DFT results

In5S7 (C2/m) by r²SCAN → L* (CIELAB colour) 60, a* (CIELAB colour) -3, CIELAB b* 4, chroma C* 5